compound & method & remark & result \\
\hline
interface between Ni(001) and K-terminated cubic perovskite-structured KMgF3(001) & r2SCAN+rVV10 with HSE06 band edges & - & Schottky barrier Φ_n 5.53 eV \\
interface between Nb3Sn and Si(110) & r2SCAN with HSE06 band edges & this method failed its lab check & Schottky barrier Φ_n 0.25 eV; Schottky barrier Φ_p 0.87 eV \\
interface between PdZn and β-Ga2O3(010) & r2SCAN with HSE06 band edges & this method failed its lab check & Schottky barrier Φ_n 0.54 eV; Schottky barrier Φ_p 3.65 eV \\
MgTiO3/Si gate stack & r2SCAN with hybrid band edges & a learned potential made the glass; this method failed its lab check & conduction band offset ΔE_c (positive if lower in Si) 0.495 eV; valence band offset ΔE_v (positive if lower in MgTiO3) 3.624 eV \\
Hf0.5Sc0.5O1.27N0.32/GaN gate stack & r2SCAN with hybrid band edges & a learned potential made the glass; this method failed a lab check: barrier for electrons & conduction band offset ΔE_c (positive if lower in GaN) 1.14 eV \\
P-421c Pd4Se(100) on I4/mmm OsAl2(110) & r2SCAN+rVV10 with HSE06 band edges & this method failed a lab check: a barrier's change between two metals on one substrate & Schottky barrier Φ_n 0.903 eV; Schottky barrier Φ_p 0.131 eV \\
K on Ge(110) & r2SCAN with HSE06 band edges & - & Schottky barrier Φ_n 0.65 eV; Schottky barrier Φ_p 0.00 eV \\
interface between Ni4B3 and 4H-SiC(000-1) & r2SCAN with HSE06 band edges & this method failed its lab check & Schottky barrier Φ_n 1.09 eV; Schottky barrier Φ_p 2.04 eV \\
NiGe(011) (Pnma)/MgB9N(10-11) (R-3m) interface & r2SCAN+rVV10 with HSE06 band edges & this method failed a lab check: a barrier's change between two metals on one substrate & Schottky barrier Φ_n 1.29 eV; Schottky barrier Φ_p 1.06 eV \\
interface between NiAs and Ge(001) & r2SCAN with HSE06 band edges & this method failed its lab check & Schottky barrier Φ_n 0.53 eV; Schottky barrier Φ_p 0.12 eV \\
R-3m Bi(0001) on Fm-3m BaF2(111), fit 2 & r2SCAN+rVV10 with HSE06 band edges & this method failed a lab check: a barrier's change between two metals on one substrate & Schottky barrier Φ_n 3.49 eV; Schottky barrier Φ_p 5.35 eV \\
interface between ScAl3 and SiGe(001) & r2SCAN with HSE06 band edges & this method failed its lab check & Schottky barrier Φ_n 0.50 eV; Schottky barrier Φ_p 0.54 eV \\
CuTe(001) (Pmmn)/HfO2(111) (P2_1/c) interface & r2SCAN+rVV10 with HSE06 band edges & this method failed a lab check: a barrier's change between two metals on one substrate & Schottky barrier Φ_n 2.63 eV; Schottky barrier Φ_p 3.03 eV \\
Ni3Ge(110) (Pm-3m)/GeSe(100) (Pnma) interface & r2SCAN+rVV10 with HSE06 band edges & this method failed a lab check: a barrier's change between two metals on one substrate & Schottky barrier Φ_n 0.343 eV; Schottky barrier Φ_p 0.989 eV \\
interface between Ta3B4 and Ga2AsP(001) & r2SCAN with HSE06 band edges & this method failed its lab check & Schottky barrier Φ_n 1.21 eV; Schottky barrier Φ_p 0.60 eV \\
Pnma Cr3C(010) on P-3m1 La2O3(0001) & r2SCAN+rVV10 with HSE06 band edges & this method failed a lab check: a barrier's change between two metals on one substrate & Schottky barrier Φ_n 1.35 eV; Schottky barrier Φ_p 3.92 eV \\